Computed values

MgO6RuSb (P4_2nm) by r2SCAN shifted to the HSE06 gap → computed energy difference ΔE (absorption onset minus band gap) 0.22 eV, E_onset (direct absorption, α = 10/μm) 2.82 eV, direct optical absorption coefficient α at λ = 589 nm 0.74 per μm, limiting efficiency of a 0.5-micrometre-thick solar cell based on the direct absorption spectrum 16.4 %
AgIn5S4Se4 (P-42m) by r2SCAN+rVV10 shifted to the HSE06 gap → computed energy difference ΔE (absorption onset minus band gap) 0.23 eV, E_onset (direct absorption, α = 10/μm) 2.95 eV, direct optical absorption coefficient α at λ = 589 nm 4.1 per μm, limiting efficiency of a 0.5-micrometre-thick solar cell based on the direct absorption spectrum 24.9 %